r2SCAN+rVV10 shifted to the HSE06 gap gives InAl2Sb3 (Cc, #9) a n (λ = 589 nm, E at 28° to c) of 4.04, a n (E ∥ b, λ = 589 nm) of 4.05 and an index of refraction at 589 nm along a principal axis tilted 47° from a of 4.09. HSE06 gives Re2CoZn (P4mm, #99) (on the lattice of Mn2CoZn) a softest optical mode frequency at q = 0 (negative if unstable) of 77.56 cm⁻¹.